Ag2S (silver sulfide) (space group Cmcm) / HSEsol / conventional cell volume: 244.7 Å³ / number of formula units Z: 4 / volume per atom: 20.39 Å³
Na2La2NCl5 (space group I4/mmm) / rev-vdW-DF2 / conventional cell volume: 548.6 Å³ / number of atoms in the cell: 20
BaMg2Bi2 intermetallic (space group Fmmm) / HSE06 / conventional cell volume: 646.8 Å³ / number of formula units Z: 4
Ba4SrIr intermetallic (space group C2/c) / r2SCAN / conventional cell volume (24 atoms): 1276 Å³